Computed values

When LaNi2Sb2 (P4/nmm) is calculated with r2SCAN, the formation energy is -0.7 eV per atom. We ran PET-MAD-S 1.6 (machine-learned potential) on NbTa$_{2}$ (Fd$\bar{3}$m) and found that its formation energy is 0.2 eV per atom. When SrCuInS$_{3}$ (Cmcm) is calculated with MACE-MPA-0+D3(BJ) (machine-learned potential), the formation energy is -1.1 eV per atom. When LaAgSn$_{2}$ (Cmcm) is calculated with r2SCAN, the formation energy is -0.5 eV per atom.